{"compound": "B2 PtAl", "space_group": "Pm-3m", "method": "PBEsol", "cell volume (Z = 1) [Å³]": 28.59, "volume per atom [Å³]": 14.29}
{"compound": "MgCdSe2", "space_group": "P-4m2", "method": "PET-MAD-S 1.6 (machine-learned potential)", "cell volume [Å³]": 110.0, "number of formula units Z": 1}